{"compound": "P-3m1 Ti2O(0001) on P-4m2 CdZnTe2(100) [zincblende (110)]", "method": "r2SCAN+rVV10", "shortest distance across [Å]": 2.62, "interface dipole [eV]": 0.567}
{"compound": "monoclinic Cu2MgSiSe2S2", "space_group": "C2", "system": "at 300 K", "method": "r2SCAN", "frequency below which heat is carried (50%) [cm-1]": 31, "frequency below which heat is carried (90%) [cm-1]": 63}
{"compound": "Tl3Bi2AsTe6", "space_group": "C2/m", "method": "r2SCAN+rVV10", "nearest neighbours (As–Te) [Å]": 2.93, "nearest neighbours (Bi–Te) [Å]": 3.13, "nearest neighbours (Tl–Te) [Å]": 3.33}
{"compound": "a-B10C58H32 (density 2.536 g/cm³)", "method": "r2SCAN+rVV10", "remark": "a learned potential made the glass; the glass is under strong stress", "Cahill-Pohl minimum thermal conductivity at 300 K [W/(m K)]": 2.0, "Cahill-Pohl minimum thermal conductivity at high temperature [W/(m K)]": 5.3, "longitudinal speed of sound [km/s]": 13.7, "transverse speed of sound [km/s]": 7.91}
{"compound": "K2Sm2PaSe6", "space_group": "C2/m", "method": "r2SCAN+rVV10", "distance to the next valence band of its spin [eV]": 1.81, "distance to the valence top of the other spin [eV]": 1.75}
{"compound": "HfFeP", "space_group": "Pnma", "method": "r2SCAN", "plasma frequency [eV]": 2.13, "rms Fermi velocity [×10⁵ m/s]": 2.60, "resistivity times mean free path [×10⁻¹⁶ Ω m²]": 29.9, "lowest plasma frequency [eV]": 1.84, "highest plasma frequency [eV]": 2.33, "resistivity times mean free path along best axis [×10⁻¹⁶ Ω m²]": 25.8}
{"compound": "Tl(0001)/SiO2(001) (P41212) interface", "method": "r2SCAN+rVV10", "shortest distance across [Å]": 2.39, "interface dipole [eV]": -3.41}
{"compound": "Rh2AuGe", "space_group": "P4/mmm", "method": "PBEsol", "density of states within about 0.2 eV of the Fermi level [states/eV per atom]": 0.686, "mean Fermi velocity [10⁵ m/s]": 3.059, "elastic constant C11 [GPa]": 340.8, "elastic constant C12 [GPa]": 107.4, "elastic constant C13 [GPa]": 204.4, "elastic constant C33 [GPa]": 231.7}